Calculated properties

| Crystal | Space group | Case | Functional | Remark | Result | measured |
|---|---|---|---|---|---|---|
| rhombohedral BeInAsTe | R3m | - | r2SCAN+rVV10, harmonic, at constant volume | - | harmonic heat capacity at 298 K by r2SCAN 89.6 J/(mol K) | - |
| a-Bi15.8Te20.1O64 | - | - | r2SCAN+rVV10 | a learned potential made the glass | vibrational entropy at 300 K 3.24 k_B per atom; zero-point energy 55.9 meV/atom | - |
| Y4AuC2Bi | P-6m2 | - | r2SCAN meta-GGA | - | energy above hull 70 meV/atom; cohesive energy 5.36 eV/atom; states at Fermi level 0.40 per eV per atom; unenhanced Sommerfeld coefficient 7.52 mJ/(mol K²); density 7.49 g/cm³; formation energy with spin-orbit coupling -0.679 eV/atom | - |
| monoclinic La2Co | C2/m | - | r2SCAN meta-GGA | - | energy above hull 59 meV/atom; cohesive energy 4.20 eV/atom; states at Fermi level 0.65 per eV per atom; unenhanced Sommerfeld coefficient 4.59 mJ/(mol K²); density 6.52 g/cm³ | - |
| TiVC | R3m | (11-20) surface, 4.5 Å film | PBEsol+DMFT | - | electronic heat capacity coefficient γ 8.352 mJ/(mol K²) | - |
| cubic Ru7Co | Fm-3m | - | PBEsol+DMFT | - | electronic heat capacity coefficient γ 24.936 mJ/(mol K²) | - |
| Ca2Ga3 | Fdd2 | - | r2SCAN meta-GGA | - | energy above hull 55 meV/atom; cohesive energy 3.06 eV/atom; states at Fermi level 0.36 per eV per atom; unenhanced Sommerfeld coefficient 4.25 mJ/(mol K²); density 4.22 g/cm³ | - |
| orthorhombic MnIrP | Pnma | - | r2SCAN meta-GGA | - | energy above hull 15 meV/atom; cohesive energy 5.19 eV/atom; states at Fermi level 0.41 per eV per atom; unenhanced Sommerfeld coefficient 2.88 mJ/(mol K²); density 11.21 g/cm³; formation energy with spin-orbit coupling -0.600 eV/atom | - |
| InHF | C2/m | - | r2SCAN+rVV10 | - | energy above hull 79 meV/atom; cohesive energy 3.14 eV/atom; states at Fermi level 0.06 per eV per atom; unenhanced Sommerfeld coefficient 0.45 mJ/(mol K²); density 4.82 g/cm³ | - |
| tetragonal RhPdGa (1 1 0) | I4mm | t_film = 12.3 Å | PBEsol+DMFT | - | electronic heat capacity coefficient γ 4.506 mJ/(mol K²) | - |
| Ba2YCu4O8 (Y124) | - | - | r2SCAN meta-GGA | - | isochoric heat capacity (50 K) 61 J/(mol K); isochoric heat capacity (100 K) 154 J/(mol K); isochoric heat capacity (200 K) 264 J/(mol K); isochoric heat capacity (298 K) 314 J/(mol K); isochoric heat capacity (600 K) 357 J/(mol K); isochoric heat capacity (1000 K) 368 J/(mol K) | heat capacity 321 J/(mol K) (298 K, approximate value) |
| triclinic BaSr2CuF8 | P-1 | - | r2SCAN meta-GGA | - | isochoric heat capacity (50 K) 67 J/(mol K); isochoric heat capacity (100 K) 154 J/(mol K); isochoric heat capacity (200 K) 239 J/(mol K); isochoric heat capacity (298 K) 269 J/(mol K); isochoric heat capacity (600 K) 290 J/(mol K); isochoric heat capacity (1000 K) 296 J/(mol K) | - |